SevenNet-l3i5 (machine-learned potential) run on SrTl2As2 (R-3m, no. 166) finished: enthalpy of formation = -0.45 eV atom⁻¹
DFT (r2SCAN) run on Pr3NiGa (Pmc21) finished: enthalpy of formation = -0.33 eV atom⁻¹